{"compound": "FeInSe₂", "space_group": "#12", "method": "r2SCAN+rVV10", "average volume per atom [Å^3/atom]": 23.9}
{"compound": "LaSbP₄", "space_group": "#11", "method": "a learned potential, on a structure that the potential relaxed and DFT didn't", "mean atomic volume of the structure optimised with a machine-learned potential and not with DFT [Å^3/atom]": 23.47, "MLIP formation energy (MLIP-relaxed structure, no DFT relaxation) [eV atom⁻¹]": -0.574, "MLP-predicted formation energy with respect to competing phases for a structure relaxed by the MLP only, without DFT [meV atom⁻¹]": 76}
{"compound": "MgSO3", "space_group": "R-3", "method": "vdW-DF3-opt2", "E_exf per unit area [meV/Å^2]": 13.5}
{"compound": "PdH", "space_group": "#156", "method": "isotropic Eliashberg theory in PBEsol", "isotropic Eliashberg Tc [K]": 1.8, "experimental value": "PdH (NaCl type, Fm-3m): superconducting temperature 9 K"}
{"compound": "NbWMo2", "space_group": "Fm-3m", "method": "PBE", "lowest zone-centre optic mode frequency (negative when imaginary) [1/cm]": 181.7}
{"compound": "As₈P₈Te₄", "space_group": "#2", "method": "DD-RSH-CAM with spin-orbit coupling", "theoretical E_gap [eV]": 1.86}
{"compound": "La3AgGeS7", "space_group": "P63", "method": "r²SCAN", "formation enthalpy [eV atom⁻¹]": -1.77}
{"compound": "Cs₂AgH₃", "space_group": "#14", "method": "HSE06", "HSE06 band gap [eV]": 3.14}